Task: estimate the r²SCAN with spin–orbit coupling result for n-type conduction in strontium indium rhodium oxide (Sr3InRhO6) (R-3c, rhombohedral).
Answer: highest power factor over relaxation time (300 K) 2.7 ×10¹⁰ W/(m K² s), highest power factor over relaxation time (600 K) 6.8 ×10¹⁰ W/(m K² s) and highest power factor over relaxation time (900 K) 10 ×10¹⁰ W/(m K² s)

Task: estimate the r²SCAN with spin–orbit coupling result for n-type conduction in Sb(SeO3)F (P21/m, monoclinic).
Answer: highest power factor over relaxation time (300 K) 23 ×10¹⁰ W/(m K² s), highest power factor over relaxation time (600 K) 44 ×10¹⁰ W/(m K² s) and highest power factor over relaxation time (900 K) 56 ×10¹⁰ W/(m K² s)

Q: What does HSE06 with spin–orbit coupling give for electrons in Ba3ThSe7 (Imm2)?
A: The highest power factor over relaxation time (300 K) is 14 ×10¹⁰ W/(m K² s), the highest power factor over relaxation time (600 K) is 29 ×10¹⁰ W/(m K² s) and the highest power factor over relaxation time (900 K) is 41 ×10¹⁰ W/(m K² s).

Task: estimate the r²SCAN with spin–orbit coupling result for electrons in α-SnS (Pnma) (remark: The undoped crystal's own electrons and holes change the coefficient by 10 μV/K or more up to 10¹⁸ per cm³ at 900 K, and the second set's often at heavier doping and lower temperature too. Those values hang on the gap, and on giving electrons and holes the same relaxation time. r2SCAN usually makes a gap too narrow. HSE06 gives these bands a gap of 1.17 eV).
Answer: highest power factor over relaxation time (with a coefficient of at least 100 microvolt per K, 300 K) 4.7 ×10¹⁰ W/(m K² s) and highest power factor over relaxation time (with a coefficient of at least 100 microvolt per K, 600 K) 45 ×10¹⁰ W/(m K² s)